First-principles data

r²SCAN+rVV10 predicts that Au2 Te2 Y5 [Cmce, no. 64] has a net magnetization of 0.09 μ_B/atom.

HSE predicts that bismuth iron oxide [R-3, no. 148] has a net magnetization of 0.00 μ_B/atom. In the lab, BiFeO3 (perovskite) shows a saturation moment per atom of 0.01 μB (in a saturating field, 5 K, weak ferromagnetism of canted antiferromagnet, epitaxial film, SQUID magnetometry).

r²SCAN gives Cu3 Ru1 Si3 [P63/mmc, no. 194] a net magnetization of 0.00 μ_B/atom.

r²SCAN gives Pd13 Pt2 [P-1, no. 2] a net magnetization of 0.43 μ_B/atom.

r²SCAN gives Co3 V1 [Pm-3m, no. 221] a net magnetization of 0.46 μ_B/atom.

r²SCAN predicts that Al2 Ba1 O7 Sb2 [R32, no. 155] has a net magnetization of 0.00 μ_B/atom.

r²SCAN+U gives Ba2 Cu1 La4 O10 Pt1 [Cmmm, no. 65] a net magnetization of 0.06 μ_B/atom.

r²SCAN predicts that B2 Nb2 Ru5 V1 [P4/mbm, no. 127] has a net magnetization of 0.00 μ_B/atom.